Simulation summary

| compound | symmetry | functional | remark | result |
|---|---|---|---|---|
| Cu$_{8}$Sn$_{2}$Se$_{2}$S$_{7}$ | P1 | r2SCAN meta-GGA | - | unit cell volume 363.1 Å³; number of atoms in the cell 19 |
| A15 Nb$_{3}$Rh | - | MACE-MPA-0 (machine-learned potential) | - | cell volume V 138.6 Å³; number of atoms in the cell 8 |
| AuSb$_{4}$ | I4$_{1}$/a | r2SCAN meta-GGA | - | unit cell volume 580.3 Å³; number of formula units Z 4; volume per atom 29.01 Å³ |
| layered α-lithium aluminate | - | r2SCAN meta-GGA | - | unit cell volume (hexagonal axes, Z = 3) 96.24 Å³ |
| FeCuP | P4/nmm | HSE06 hybrid DFT | - | unit cell volume (6 atoms) 71.32 Å³; volume per atom 11.89 Å³ |
| ordered Cd$_{0.5}$Zn$_{0.5}$Se | P3m1 | PET-OMAD-S (machine-learned potential) | - | volume of the unit cell 100.8 Å³; number of atoms in the cell 4; volume per atom 25.19 Å³ |
| CaMgGa$_{2}$Al | I$\bar{4}$m2 | MACE-MPA-0 (machine-learned potential) | - | volume of the unit cell (10 atoms) 214.1 Å³ |
| Mg$_{4}$As$_{7}$P | P1 | HSE06 hybrid DFT | - | cell volume 316.3 Å³; number of formula units Z 1 |
| ordered Sn$_{0.5}$Si$_{0.5}$O$_{2}$ | I4$_{1}$/a | MACE-MPA-0+D3(BJ) (machine-learned potential) | - | unit cell volume (24 atoms) 237.7 Å³; volume per atom 9.904 Å³ |
| Sc$_{4}$ZrSe | C2/c | MACE-MPA-0 (machine-learned potential) | - | volume of the unit cell (Z = 4) 580.4 Å³; volume per atom 24.18 Å³ |
| YZr$_{2}$Fe | Immm | r2SCAN meta-GGA | - | unit cell volume 174.5 Å³; number of formula units Z 2 |
| Y$_{2}$ZrZn | P4mm | vdW-DF3-opt2 | - | unit cell volume (4 atoms) 97.75 Å³ |
| Ga$_{3}$AlPAs$_{3}$ | Amm2 | HISS | - | unit-cell volume (16 atoms) 349.8 Å³ |
| PtSO$_{4}$ (platinum(II) sulfate) | Im$\bar{3}$m | r2SCAN meta-GGA | - | cell volume V 1472 Å³; number of atoms in the cell 72 |
| ZrReSn$_{2}$S$_{8}$ | C2/m | r2SCAN meta-GGA | - | unit cell volume (Z = 2) 556.6 Å³ |
| Tl2O3 | Ia-3 | B3LYP | - | unit cell volume 1220 Å³; number of formula units Z 16; volume per atom 15.25 Å³ |
| Ca$_{5}$Bi$_{3}$O | Cmcm | HSE06 hybrid DFT | - | unit cell volume (36 atoms) 1014 Å³; volume per atom 28.17 Å³ |
| Lu$_{5}$B$_{9}$O$_{21}$ | P2/c | r2SCAN meta-GGA | - | unit cell volume 637.7 Å³; number of formula units Z 2; volume per atom 9.110 Å³ |
| CdHgZn2Te4 | I-4 | r2SCAN meta-GGA | - | volume of the conventional unit cell (16 atoms) 507.8 Å³ |
| KGaSiS$_{4}$ | I$\bar{4}$ | SevenNet-l3i5 (machine-learned potential) | - | volume of the conventional unit cell 365.1 Å³; number of atoms in the cell 14; volume per atom 26.08 Å³ |
| AcGaO$_{3}$ | Imma | r2SCAN meta-GGA | - | conventional cell volume (Z = 4) 246.2 Å³ |
| CsPbI$_{2}$Cl | Pmn2$_{1}$ | r2SCAN meta-GGA | - | conventional cell volume 847.8 Å³; number of formula units Z 4 |
| Hf$_{3}$AlN | Cmcm | DFT (PBEsol) | - | cell volume (20 atoms) 326.2 Å³; volume per atom 16.31 Å³ |
| InNiVBr6 | P312 | r2SCAN meta-GGA | not the ground state | cell volume (Z = 1) 245.5 Å³ |